DFT results

At the r2SCAN+rVV10 level, amorphous Si79Al21 oxynitride with 51% N (remark: a learned potential made the glass) shows a harmonic heat capacity at 500 K of 0.970 J g⁻¹ K⁻¹ and a harmonic heat capacity at 600 K of 1.04 J g⁻¹ K⁻¹.
According to r2SCAN+rVV10, amorphous Si63B37 oxide (remark: a learned potential made the glass) has a harmonic heat capacity at 100 K of 0.287 J g⁻¹ K⁻¹, a harmonic heat capacity at 150 K of 0.436 J g⁻¹ K⁻¹, a harmonic heat capacity at 200 K of 0.565 J g⁻¹ K⁻¹, a harmonic heat capacity at 250 K of 0.678 J g⁻¹ K⁻¹, a harmonic heat capacity at 300 K of 0.775 J g⁻¹ K⁻¹ and a harmonic heat capacity at 400 K of 0.929 J g⁻¹ K⁻¹.
At the r2SCAN+rVV10 level, an amorphous solid of 7.1% H, 92.9% Si by atoms, at 2.4 g/cm³ (remark: a learned potential made the glass) shows a harmonic heat capacity at 100 K of 0.301 J g⁻¹ K⁻¹, a harmonic heat capacity at 150 K of 0.465 J g⁻¹ K⁻¹, a harmonic heat capacity at 200 K of 0.590 J g⁻¹ K⁻¹, a harmonic heat capacity at 250 K of 0.678 J g⁻¹ K⁻¹, a harmonic heat capacity at 300 K of 0.739 J g⁻¹ K⁻¹ and a harmonic heat capacity at 400 K of 0.813 J g⁻¹ K⁻¹.
According to r2SCAN+rVV10, aluminum lanthanum tantalum oxide glass (La/(Al+La+Ta) = 0.34, Ta/(Al+La+Ta) = 0.06) (remark: a learned potential made the glass) has a harmonic heat capacity at 100 K of 0.184 J g⁻¹ K⁻¹, a harmonic heat capacity at 150 K of 0.278 J g⁻¹ K⁻¹, a harmonic heat capacity at 200 K of 0.354 J g⁻¹ K⁻¹, a harmonic heat capacity at 250 K of 0.414 J g⁻¹ K⁻¹, a harmonic heat capacity at 300 K of 0.460 J g⁻¹ K⁻¹ and a harmonic heat capacity at 400 K of 0.522 J g⁻¹ K⁻¹.
At the r2SCAN+rVV10 level, amorphous Ta59Y22Al19 oxide (remark: a learned potential made the glass) shows a harmonic heat capacity at 100 K of 0.143 J g⁻¹ K⁻¹, a harmonic heat capacity at 150 K of 0.213 J g⁻¹ K⁻¹, a harmonic heat capacity at 200 K of 0.268 J g⁻¹ K⁻¹, a harmonic heat capacity at 250 K of 0.310 J g⁻¹ K⁻¹, a harmonic heat capacity at 300 K of 0.341 J g⁻¹ K⁻¹ and a harmonic heat capacity at 400 K of 0.384 J g⁻¹ K⁻¹.
According to r2SCAN+rVV10, silicon aluminum titanium oxide glass (Al/(Si+Al+Ti) = 0.25, Ti/(Si+Al+Ti) = 0.25) (remark: a learned potential made the glass) has a harmonic heat capacity at 500 K of 0.929 J g⁻¹ K⁻¹ and a harmonic heat capacity at 600 K of 0.982 J g⁻¹ K⁻¹.
At the r2SCAN+rVV10 level, amorphous Si42Ge27Te31 (remark: a learned potential made the glass) shows a harmonic heat capacity at 100 K of 0.199 J g⁻¹ K⁻¹, a harmonic heat capacity at 150 K of 0.251 J g⁻¹ K⁻¹, a harmonic heat capacity at 200 K of 0.283 J g⁻¹ K⁻¹, a harmonic heat capacity at 250 K of 0.303 J g⁻¹ K⁻¹, a harmonic heat capacity at 300 K of 0.316 J g⁻¹ K⁻¹ and a harmonic heat capacity at 400 K of 0.330 J g⁻¹ K⁻¹.
At the r2SCAN+rVV10 level, Se-As-Ge glass (11 at.% As and 11 at.% Ge, balance Se) (remark: a learned potential made the glass) shows a harmonic heat capacity at 100 K of 0.223 J g⁻¹ K⁻¹, a harmonic heat capacity at 150 K of 0.265 J g⁻¹ K⁻¹, a harmonic heat capacity at 200 K of 0.286 J g⁻¹ K⁻¹, a harmonic heat capacity at 250 K of 0.297 J g⁻¹ K⁻¹, a harmonic heat capacity at 300 K of 0.304 J g⁻¹ K⁻¹ and a harmonic heat capacity at 400 K of 0.311 J g⁻¹ K⁻¹.
At the r2SCAN level, amorphous Co68Ga20Zr12 (remark: a learned potential made the glass) shows a harmonic heat capacity at 500 K of 0.374 J g⁻¹ K⁻¹ and a harmonic heat capacity at 600 K of 0.377 J g⁻¹ K⁻¹.
At the r2SCAN level, amorphous Fe49Co31B20 (remark: a learned potential made the glass) shows a harmonic heat capacity at 500 K of 0.493 J g⁻¹ K⁻¹ and a harmonic heat capacity at 600 K of 0.502 J g⁻¹ K⁻¹.
At the r2SCAN+rVV10 level, SiBON glass (32.6 at.% Si, 9.7 at.% B, 13.3 at.% O and 44.4 at.% N) (remark: a learned potential made the glass) shows a harmonic heat capacity at 500 K of 1.01 J g⁻¹ K⁻¹ and a harmonic heat capacity at 600 K of 1.09 J g⁻¹ K⁻¹.
At the r2SCAN+rVV10 level, Se-Sb-Ge-In glass (23 at.% Sb, 9 at.% Ge and 5 at.% In, balance Se) (remark: a learned potential made the glass) shows a harmonic heat capacity at 100 K of 0.203 J g⁻¹ K⁻¹, a harmonic heat capacity at 150 K of 0.237 J g⁻¹ K⁻¹, a harmonic heat capacity at 200 K of 0.252 J g⁻¹ K⁻¹, a harmonic heat capacity at 250 K of 0.261 J g⁻¹ K⁻¹, a harmonic heat capacity at 300 K of 0.265 J g⁻¹ K⁻¹ and a harmonic heat capacity at 400 K of 0.270 J g⁻¹ K⁻¹.
According to r2SCAN, amorphous Co79Zr13Si8 (remark: a learned potential made the glass) has a harmonic heat capacity at 500 K of 0.399 J g⁻¹ K⁻¹ and a harmonic heat capacity at 600 K of 0.403 J g⁻¹ K⁻¹.
According to r2SCAN+rVV10, amorphous Hf72Si19Zr9 oxynitride with 50% N (remark: a learned potential made the glass) has a harmonic heat capacity at 500 K of 0.339 J g⁻¹ K⁻¹ and a harmonic heat capacity at 600 K of 0.353 J g⁻¹ K⁻¹.
At the r2SCAN+rVV10 level, silicon yttrium magnesium oxide glass (Y/(Si+Y+Mg) = 0.36, Mg/(Si+Y+Mg) = 0.09) (remark: a learned potential made the glass) shows a harmonic heat capacity at 500 K of 0.735 J g⁻¹ K⁻¹ and a harmonic heat capacity at 600 K of 0.772 J g⁻¹ K⁻¹.
At the r2SCAN+rVV10 level, silicon calcium oxide glass (Ca/(Si+Ca) = 0.25) (remark: a learned potential made the glass) shows a harmonic heat capacity at 500 K of 0.936 J g⁻¹ K⁻¹ and a harmonic heat capacity at 600 K of 0.992 J g⁻¹ K⁻¹.
At the r2SCAN level, glassy Co-Hf (16 at.% Hf, balance Co) (remark: a learned potential made the glass; some cells are partly ordered) shows a harmonic heat capacity at 500 K of 0.311 J g⁻¹ K⁻¹ and a harmonic heat capacity at 600 K of 0.314 J g⁻¹ K⁻¹.
At the r2SCAN+rVV10 level, Si-N-O glass (24 at.% N and 8 at.% O, balance Si, ρ = 2.502 g/cm³) (remark: a learned potential made the glass) shows a harmonic heat capacity at 500 K of 0.896 J g⁻¹ K⁻¹ and a harmonic heat capacity at 600 K of 0.937 J g⁻¹ K⁻¹.
At the r2SCAN level, amorphous Co45Fe29B21Ta5 (remark: a learned potential made the glass) shows a harmonic heat capacity at 100 K of 0.205 J g⁻¹ K⁻¹, a harmonic heat capacity at 150 K of 0.291 J g⁻¹ K⁻¹, a harmonic heat capacity at 200 K of 0.343 J g⁻¹ K⁻¹, a harmonic heat capacity at 250 K of 0.375 J g⁻¹ K⁻¹, a harmonic heat capacity at 300 K of 0.397 J g⁻¹ K⁻¹ and a harmonic heat capacity at 400 K of 0.422 J g⁻¹ K⁻¹.
At the r2SCAN level, amorphous Co60B28Ni12 (remark: a learned potential made the glass) shows a harmonic heat capacity at 100 K of 0.222 J g⁻¹ K⁻¹, a harmonic heat capacity at 150 K of 0.323 J g⁻¹ K⁻¹, a harmonic heat capacity at 200 K of 0.388 J g⁻¹ K⁻¹, a harmonic heat capacity at 250 K of 0.430 J g⁻¹ K⁻¹, a harmonic heat capacity at 300 K of 0.459 J g⁻¹ K⁻¹ and a harmonic heat capacity at 400 K of 0.493 J g⁻¹ K⁻¹.
According to r2SCAN, glassy Ni-Nb (42.5 at.% Nb, balance Ni) (remark: a learned potential made the glass) has a harmonic heat capacity at 100 K of 0.206 J g⁻¹ K⁻¹, a harmonic heat capacity at 150 K of 0.266 J g⁻¹ K⁻¹, a harmonic heat capacity at 200 K of 0.295 J g⁻¹ K⁻¹, a harmonic heat capacity at 250 K of 0.310 J g⁻¹ K⁻¹, a harmonic heat capacity at 300 K of 0.319 J g⁻¹ K⁻¹ and a harmonic heat capacity at 400 K of 0.328 J g⁻¹ K⁻¹.
According to r2SCAN+rVV10, Se-Te-Ga glass (32 at.% Te and 13 at.% Ga, balance Se) (remark: a learned potential made the glass) has a harmonic heat capacity at 100 K of 0.201 J g⁻¹ K⁻¹, a harmonic heat capacity at 150 K of 0.232 J g⁻¹ K⁻¹, a harmonic heat capacity at 200 K of 0.246 J g⁻¹ K⁻¹, a harmonic heat capacity at 250 K of 0.253 J g⁻¹ K⁻¹, a harmonic heat capacity at 300 K of 0.257 J g⁻¹ K⁻¹ and a harmonic heat capacity at 400 K of 0.261 J g⁻¹ K⁻¹.
According to r2SCAN+rVV10, an amorphous solid of 59.2% SiO2, 40.8% CaO by moles (remark: a learned potential made the glass) has a harmonic heat capacity at 500 K of 0.914 J g⁻¹ K⁻¹ and a harmonic heat capacity at 600 K of 0.962 J g⁻¹ K⁻¹.
According to r2SCAN+rVV10, SbTeSe glass (atomic ratio Sb:Te:Se = 50:25:25) (remark: a learned potential made the glass) has a harmonic heat capacity at 500 K of 0.220 J g⁻¹ K⁻¹ and a harmonic heat capacity at 600 K of 0.220 J g⁻¹ K⁻¹.
At the r2SCAN+rVV10 level, gallium tin indium tungsten oxide glass (Sn/(Ga+Sn+In+W) = 0.26, In/(Ga+Sn+In+W) = 0.25, W/(Ga+Sn+In+W) = 0.06) (remark: a learned potential made the glass) shows a harmonic heat capacity at 500 K of 0.470 J g⁻¹ K⁻¹ and a harmonic heat capacity at 600 K of 0.487 J g⁻¹ K⁻¹.
According to r2SCAN+rVV10, Hf-Si-O glass (cation ratio Hf:Si = 78:22) (remark: a learned potential made the glass) has a harmonic heat capacity at 500 K of 0.366 J g⁻¹ K⁻¹ and a harmonic heat capacity at 600 K of 0.381 J g⁻¹ K⁻¹.
At the r2SCAN+rVV10 level, tin indium zirconium zinc oxide glass (In/(Sn+In+Zr+Zn) = 0.35, Zr/(Sn+In+Zr+Zn) = 0.17, Zn/(Sn+In+Zr+Zn) = 0.12) (remark: a learned potential made the glass) shows a harmonic heat capacity at 500 K of 0.456 J g⁻¹ K⁻¹ and a harmonic heat capacity at 600 K of 0.470 J g⁻¹ K⁻¹.
According to r2SCAN+rVV10, InGaZnO glass (atomic ratio In:Ga:Zn:O = 16.7:16.7:8.3:58.3) (remark: a learned potential made the glass) has a harmonic heat capacity at 500 K of 0.494 J g⁻¹ K⁻¹ and a harmonic heat capacity at 600 K of 0.509 J g⁻¹ K⁻¹.
According to r2SCAN+rVV10, aluminum hafnium tantalum oxide glass (Hf/(Al+Hf+Ta) = 0.36, Ta/(Al+Hf+Ta) = 0.24) (remark: a learned potential made the glass) has a harmonic heat capacity at 100 K of 0.131 J g⁻¹ K⁻¹, a harmonic heat capacity at 150 K of 0.204 J g⁻¹ K⁻¹, a harmonic heat capacity at 200 K of 0.264 J g⁻¹ K⁻¹, a harmonic heat capacity at 250 K of 0.311 J g⁻¹ K⁻¹, a harmonic heat capacity at 300 K of 0.348 J g⁻¹ K⁻¹ and a harmonic heat capacity at 400 K of 0.396 J g⁻¹ K⁻¹.
According to r2SCAN+rVV10, bismuth aluminum tellurium oxide glass (Al/(Bi+Al+Te) = 0.4, Te/(Bi+Al+Te) = 0.14) (remark: a learned potential made the glass) has a harmonic heat capacity at 500 K of 0.380 J g⁻¹ K⁻¹ and a harmonic heat capacity at 600 K of 0.393 J g⁻¹ K⁻¹.
At the r2SCAN level, glassy Zr-Ti-B (16 at.% Ti and 7 at.% B, balance Zr) (remark: a learned potential made the glass; some cells are partly ordered) shows a harmonic heat capacity at 100 K of 0.214 J g⁻¹ K⁻¹, a harmonic heat capacity at 150 K of 0.258 J g⁻¹ K⁻¹, a harmonic heat capacity at 200 K of 0.280 J g⁻¹ K⁻¹, a harmonic heat capacity at 250 K of 0.291 J g⁻¹ K⁻¹, a harmonic heat capacity at 300 K of 0.298 J g⁻¹ K⁻¹ and a harmonic heat capacity at 400 K of 0.306 J g⁻¹ K⁻¹.
According to r2SCAN+rVV10, aluminum boron germanium titanium oxide glass (B/(Al+B+Ge+Ti) = 0.22, Ge/(Al+B+Ge+Ti) = 0.16, Ti/(Al+B+Ge+Ti) = 0.05) (remark: a learned potential made the glass) has a harmonic heat capacity at 100 K of 0.232 J g⁻¹ K⁻¹, a harmonic heat capacity at 150 K of 0.384 J g⁻¹ K⁻¹, a harmonic heat capacity at 200 K of 0.515 J g⁻¹ K⁻¹, a harmonic heat capacity at 250 K of 0.623 J g⁻¹ K⁻¹, a harmonic heat capacity at 300 K of 0.711 J g⁻¹ K⁻¹ and a harmonic heat capacity at 400 K of 0.836 J g⁻¹ K⁻¹.